Calculated properties

vdW-DF-cx run on Se1 Tl2 [P-3m1] finished: volume of the conventional unit cell = 96.68 Å³, number of formula units Z = 1, volume per atom = 32.23 Å³
r2SCAN run on HfRhSn [P-62c] finished: volume of the conventional unit cell = 335.7 Å³, number of atoms in the cell = 18
r2SCAN run on Mg1 Te1 [R3m] finished: volume of the conventional unit cell (hexagonal axes, 24 atoms) = 811.2 Å³
r2SCAN+rVV10 run on At2 F1 La1 [R3m] finished: volume of the conventional unit cell (hexagonal axes) = 392.8 Å³, number of atoms in the cell = 12, volume per atom = 32.74 Å³
r2SCANh run on Li1 O2 Tl1 [Pmc21] finished: volume of the conventional unit cell = 106.5 Å³, number of formula units Z = 2
r2SCAN run on Cl1 N1 Sn1 Zn1 [Pna21] finished: volume of the conventional unit cell = 310.6 Å³, number of formula units Z = 4
rev-vdW-DF2 run on Zr2TiS6 [P-31m] finished: volume of the conventional unit cell (Z = 1) = 190.8 Å³
r2SCAN run on Mn1 P1 Pt5 [P4/mmm] finished: volume of the conventional unit cell (7 atoms) = 106.0 Å³
PBE run on Nb1 O4 Ti1 [P21/c] finished: volume of the conventional unit cell (12 atoms) = 124.8 Å³
MACE-MPA-0+D3(BJ) (machine-learned potential) run on O6 Sn1 Sr2 Ti1 [Fm-3m] finished: volume of the conventional unit cell (Z = 4) = 509.7 Å³
PBEsol run on Y4P3S [Pm-3m] finished: volume of the conventional unit cell (8 atoms) = 172.5 Å³
r2SCAN run on Ca3Pt3Al8 [C2/m] finished: volume of the conventional unit cell = 520.5 Å³, number of formula units Z = 2
r2SCAN run on Cd1 S1 Te2 Zn2 [P3m1] finished: volume of the conventional unit cell (Z = 1) = 164.7 Å³
r2SCAN run on Au1 Cu2 V1 [Pbcm] finished: volume of the conventional unit cell (Z = 12) = 652.8 Å³
PBE run on La2RuNi3Si4 [P4mm] finished: volume of the conventional unit cell (10 atoms) = 166.2 Å³, volume per atom = 16.62 Å³
rMS-RPBEl run on t-ZrO2 finished: volume of the conventional unit cell (6 atoms) = 69.60 Å³, volume per atom = 11.60 Å³
PBEsol run on Co9 Mg5 P7 [P-6] finished: volume of the conventional unit cell = 255.5 Å³, number of formula units Z = 1
PBEsol run on rock-salt ScAs [Fm-3m] finished: volume of the conventional unit cell = 158.9 Å³, number of formula units Z = 4
MACE-MPA-0 (machine-learned potential) run on S4 Sc2 Sn1 [Cmcm] finished: volume of the conventional unit cell = 600.7 Å³, number of atoms in the cell = 28
PBE run on C3 Hf1 Nb1 Ta1 [P3m1] finished: volume of the conventional unit cell = 69.87 Å³, number of formula units Z = 1
SCAN run on high-cristobalite AlPO4 finished: volume of the conventional unit cell (Z = 4) = 416.1 Å³
r2SCAN run on Cr2 Ti1 [I4/mmm] finished: volume of the conventional unit cell (6 atoms) = 85.14 Å³
r2SCAN run on Ru4TiAl3 [Im-3m] finished: volume of the conventional unit cell (Z = 2) = 216.9 Å³
r2SCAN+rVV10 run on FePt2Ni2 [C2/m] finished: volume of the conventional unit cell (Z = 2) = 129.2 Å³